At the DFT-r2SCAN level, monoclinic Ti$_{4}$Mo$_{2}$In$_{3}$C$_{3}$ (space group C2/c) shows a states at the Fermi level of 0.40 per eV per atom.
According to DFT-r2SCAN, monoclinic La$_{3}$RhIr (space group C2/m) has a states at the Fermi level of 0.62 per eV per atom.
At the DFT-r2SCAN level, monoclinic La$_{4}$Ir$_{8}$P$_{7}$ (space group P2$_{1}$/m) shows a states at the Fermi level of 0.35 per eV per atom.
At the DFT-r2SCAN level, monoclinic Pd$_{7}$Zn$_{3}$ (space group C2/m) shows a states at the Fermi level of 0.40 per eV per atom.
At the DFT-r2SCAN level, LaZnAsN (space group R3m) shows a states at the Fermi level of 0.80 per eV per atom.
According to DFT-r2SCAN, orthorhombic La$_{3}$Pd$_{4}$ (space group Cmcm) has a states at the Fermi level of 0.64 per eV per atom.
At the DFT-r2SCAN level, rhombohedral PaPu$_{2}$Zn$_{6}$ (space group R-3m) shows a states at the Fermi level of 0.41 per eV per atom.
At the DFT-r2SCAN level, orthorhombic V$_{2}$Rh$_{3}$Cu (space group Cmmm) shows a states at the Fermi level of 0.61 per eV per atom.